Calculated properties

rhombohedral Hf4Mo in R-3m by HSEsol -> volume 20.3 Å³/atom
tetragonal Y2Pt4Ge3Si in P-4m2 by r2SCAN -> states at Fermi level with spin-orbit coupling 0.46 per eV per atom